DFT results

| Crystal | Symmetry | Functional | Result |
|---|---|---|---|
| antifluorite Mg2Sn | Fm-3m | vdW-DF-cx | unit-cell volume (Z = 4) 313.9 Å³ |
| Hf2V2Si3Ge | Pm, #6 | DFT-PBEsol | unit-cell volume 122.1 Å³; number of formula units Z 1; volume per atom 15.27 Å³ |
| Cs2KAu3Bi2 | P2_1/m, #11 | DFT-r2SCAN | unit-cell volume (16 atoms) 613.8 Å³ |
| MgCo2V2O8 | C2/m, #12 | r2SCAN+U | unit-cell volume 286.0 Å³; number of atoms in the cell 26; volume per atom 11.00 Å³ |
| Ta2Co7 | C2/m | DFT-r2SCAN | unit-cell volume 217.5 Å³; number of atoms in the cell 18; volume per atom 12.08 Å³ |
| K2InGaH4 | Amm2 | PET-OMAD-S+D3(BJ) (machine-learned potential) | unit-cell volume (16 atoms) 288.8 Å³ |
| Ge2Al2Te5 | P-3m1, #164 | rev-vdW-DF2 | unit-cell volume (Z = 1) 245.8 Å³ |
| TiV5Sn2 | P-4m2 | PET-OMat-S (machine-learned potential) | unit-cell volume 126.0 Å³; number of formula units Z 1; volume per atom 15.75 Å³ |